Simulation summary

| Crystal | Space group | Theory | Result |
|---|---|---|---|
| Bi2Hg4TaF12 | P1 | r2SCAN+rVV10 | unit-cell volume 685.5 Å³; number of atoms in the cell 38 |
| CuMnVO4 | P-1, triclinic | r2SCAN+U | volume of the unit cell (Z = 2) 212.2 Å³ |
| Cr3Si-type Mo3Al | - | r²SCAN | cell volume (8 atoms) 121.3 Å³ |
| PbBi | Fm-3m, cubic | PET-OMAD-S (machine-learned potential) | volume of the unit cell 261.9 Å³; number of formula units Z 4; volume per atom 32.74 Å³ |
| Pt3NiGeSi3 | Pm, monoclinic | SevenNet-l3i5 (machine-learned potential) | unit cell volume 119.8 Å³; number of atoms in the cell 8 |
| Mn15ReN16 | Im-3m, cubic | r²SCAN | unit cell volume 593.3 Å³; number of atoms in the cell 64 |
| HfZrCN | R3m | PBE | unit cell volume (hexagonal axes) 148.8 Å³; number of atoms in the cell 12 |
| Hf2TaC | P4/nmm | r²SCAN | cell volume V 1325 Å³; number of formula units Z 20; volume per atom 16.56 Å³ |
| SrPbSeS | P4/mmm, tetragonal | r2SCAN+rVV10 | unit-cell volume (4 atoms) 112.8 Å³ |
| CaZrO3 | Imma, orthorhombic | rigid-ion Morse (force field) | unit-cell volume 263.9 Å³; number of formula units Z 4; volume per atom 13.19 Å³ |
| TiSi2 | Fm-3m, cubic | LDA+SOC | unit cell volume (Z = 4) 197.9 Å³; volume per atom 16.49 Å³ |
| LiCdPTe4 | I-4, tetragonal | PET-OMat-S (machine-learned potential) | conventional cell volume (Z = 2) 495.0 Å³ |